Simulation summary

We ran r2SCAN meta-GGA on Bi4Mn2MgCaCs2 (#132) and found that its unit cell volume (Z = 2) is 730.4 Å³.
We ran MACE-MPA-0 (machine-learned potential) on FeMn2Si (#123) and found that its unit cell volume (Z = 1) is 45.30 Å³.
When Rb3WO3F3 (R3) is calculated with DFT (PBEsol), the unit cell volume (hexagonal axes) is 567.0 Å³, the number of formula units Z is 3 and the volume per atom is 18.90 Å³.
We ran DFT (PBEsol) on CaBaF4 (#63) and found that its unit cell volume is 444.1 Å³ and its number of formula units Z is 4.
When Y2LuO4Br (#123) is calculated with HSE06 hybrid DFT, the unit cell volume is 136.2 Å³, the number of atoms in the cell is 8 and the volume per atom is 17.03 Å³.
When In2CoTi5N2 (#139) is calculated with SevenNet-l3i5 (machine-learned potential) (remark: not the ground state), the unit cell volume (20 atoms) is 285.0 Å³ and the volume per atom is 14.25 Å³.
When YMn2Ge2 (I4/mmm) is calculated with PET-OMat-S (machine-learned potential), the unit cell volume is 168.2 Å³, the number of formula units Z is 2 and the volume per atom is 16.82 Å³.
We ran MACE-MPA-0 (machine-learned potential) on TaSr2O4 (#139) and found that its unit cell volume is 207.2 Å³ and its number of formula units Z is 2.
When Zn7MgGe4O16 (#10) is calculated with r2SCAN meta-GGA, the unit cell volume is 287.8 Å³, the number of formula units Z is 1 and the volume per atom is 10.28 Å³.
We ran DFT (PBE) on InRuSc2 (#225) and found that its unit cell volume (16 atoms) is 308.5 Å³ and its volume per atom is 19.28 Å³.
We ran CHGNet 0.3.0 (machine-learned potential) on PbSb2O6-type strontium metaantimonate (#162) and found that its unit cell volume is 134.1 Å³ and its number of formula units Z is 1.
When SmAgO2 (#166) is calculated with DFT (PBEsol), the unit cell volume (hexagonal axes) is 168.9 Å³ and the number of atoms in the cell is 12.